When the 237Np Mössbauer spectrum of Tl4AcNp3O12 (C2/m) is calculated with r²SCAN, the mean IS (vs. NpAl2) is -51 mm/s.